DFT results

crystal; space group; theory; result
K3Tl3MnO8; R-3m, #166; DFT (r2SCAN); Weiss constant θ -10 K
KNaReH9; Pnma; DFT (r2SCAN); atomic volume 10.3 Å³ per atom